When Sc2PdPtSb2 (scandium palladium platinum antimonide) [Pm] is calculated with DFT-HSE06, the computed smallest valence-to-conduction band separation at the same k-point is 0.66 eV, the computed energy gap including spin-orbit interaction is 0.45 eV and the computed direct gap Eg,dir with spin-orbit coupling included is 0.54 eV.